Simulation summary

Cs₂NaBi (Cmcm) by r²SCAN shifted to the HSE06 gap + spin-orbit coupling → calculated energy difference ΔE (absorption onset minus band gap) 0.19 eV, direct-transition absorption onset at α = 10 × 10⁴ cm⁻¹ 1.44 eV, coefficient of direct absorption for 589 nm light 35 per μm, ideal solar cell efficiency for a 0.5 μm thick absorber with direct absorption only 7.2 %